HSE06 hybrid DFT gives Br8 Hg2 K1 Sn1 [P-1] a calculated E_gap of 0.82 eV. r2SCAN meta-GGA predicts that Pd1 Pt4 V5 [P4/mmm] has a modulus of elasticity in shear of 124 GPa, an E of 310 GPa, a Poisson's coefficient ν of 0.25, a volumetric mass density of 13.3 g/cc, an incompressibility K of 210 GPa and a universal elastic anisotropy index of 1.1. r2SCAN meta-GGA gives Cl7 Rb1 Sc2 [Cmmm] (under biaxial strain of -3% in the (001) plane) a maximum distance from Rb to its first-shell neighbors of 3.411 angstrom and a strain component in the direction normal to (001) of 0.998 %. r2SCAN meta-GGA gives Ba1 O6 Ru2 Sn1 [P4/mmm] a DOS within ~0.2 eV of EF of 0.284 states/eV per atom, a spin polarisation near the Fermi level of -43.46 % and a largest local spin magnetic moment μ_spin of 1.474 Bohr magnetons. r2SCAN meta-GGA gives Ni2PtAu [P4/mmm] a lightness in the CIE L*a*b* color space of 85, a CIELAB red-green coordinate a* of 0.00, a yellowness (b*) of 7 and a CIE 1976 a,b chroma of 7. HSE06 hybrid DFT predicts that Cl8 Cs1 Sn2 Ti1 [P-1] has a calculated E_gap of 2.87 eV. r²SCAN+rVV10 with HSE06 band edges gives a S vacancy (V(S)) in Rb2 S4 Sr1 Th1 [P2/m] (defect at 2m (0.26, 0, 0.7), formation energy minimized over allowed chemical potentials) (remark: further charges may be stable) a formation energy at the VBM for charge state +2 of -3.57 eV, a formation energy at the VBM for charge state +1 of -1.72 eV and a formation energy at the VBM for charge state 0 of 1.39 eV. HSE06 hybrid DFT gives Al1 N6 Sc4 Y1 [C2/m] (remark: doubtful: the cell's symmetry or starting geometry may have kept it from a lower structure) a calculated E_gap of 1.26 eV. r²SCAN+rVV10 gives Au1 Sr1 Tb1 Te3 [Cmcm] an average Bader volume of Sr of 20.4 Å³, an average Bader volume of Tb of 17.8 Å³, an average Bader volume of Au of 25.7 Å³ and an average Bader volume of Te of 39.0 Å³. r2SCAN meta-GGA gives Ag2 Ge1 S4 Si1 [Pmn21] (remark: without LO-TO splitting) a highest-frequency Γ mode without LO–TO splitting of 524 cm-1. r2SCAN meta-GGA predicts that Ga3Ge2 [C2/m] has a mean atomic volume of 21.0 Å3/atom. r²SCAN+DMFT at 600 K with a fixed double counting, paramagnetic gives V12FeSi3 [Pmmm] (double counting: fixed, kelvin: 600) a band gap of the paramagnetic state from DMFT of 0.0 eV, a DMFT mass renormalization of 1.22 and a largest long-lived local moment of the paramagnet along a single axis from dynamical mean-field theory of 0.17 Bohr magnetons. HSE06 hybrid DFT gives α-GeTe [R3m] (sheared by +2.25% between the [0001] and [1-100] axes) a lowest zone-center optical phonon frequency (negative if imaginary) of 103.5 cm-1. r2SCAN meta-GGA predicts that Al5 Fe1 Pd1 Sr1 [Imm2] has a magnetization M of 0.28 μ_B/atom. r2SCAN meta-GGA predicts that YSc3Cu4 [P4/mmm] has a ΔEf of -0.24 eV per atom. r²SCAN+U shifted to the HSE06 gap gives Ce1 Cr1 O8 P2 [P-3] an ordinary index no at 589 nm (E ⊥ c) of 1.76 and a refractive index along the c axis at 589 nm of 1.78. HSE06 + SOC predicts that hexagonal RhB has an intrinsic charge-carrier density (ni, 300 K) of 2.7e+21 per cm³, an intrinsic charge-carrier density (ni, 600 K) of 2.7e+21 per cm³ and an intrinsic charge-carrier density (ni, 900 K) of 2.7e+21 per cm³. MGGAC gives Hf6TeSe3 [Amm2] a DOS within ~0.2 eV of EF of 0.268 states/eV per atom. r2SCAN meta-GGA predicts that B1 Co4 Gd1 [P6/mmm] has a PDOS(EF) of gadolinium 5d orbitals per eV per atom of Gd of 0.26, a PDOS(EF) of gadolinium 4f orbitals per eV per atom of Gd of 0.025, a PDOS(EF) of cobalt 3d orbitals per eV per atom of Co of 0.63 and a PDOS(EF) of boron 2p orbitals per eV per atom of B of 0.25. r²SCAN with HSE06 band edges predicts that P at the Si position (P(Si)) in olivine-type Mg2SiS4 has a free-to-bound emission linewidth at 300 K (hole capture in charge state -1) of 0.58 eV. r2SCAN meta-GGA gives Bi2 I1 O4 Y1 [P4/mmm] (at 300 kelvin) a phonon frequency below which 50% of the heat is carried for a grain size of 100 nm of 76 cm-1 and a phonon frequency below which 90% of the heat is carried for a grain size of 100 nm of 300 cm-1. r2SCAN meta-GGA gives C14 TbMg2 an average Bader volume of Tb of 26.9 Å³ and an average Bader volume of Mg of 23.8 Å³. r2SCAN meta-GGA gives Co1 Nb1 Pd1 [Cmcm] an average Bader volume of Nb of 13.6 Å³, an average Bader volume of Co of 13.3 Å³ and an average Bader volume of Pd of 16.4 Å³. r²SCAN+rVV10 predicts that Cu1 O4 V1 [Imma] has a ΔEf of -1.68 eV per atom.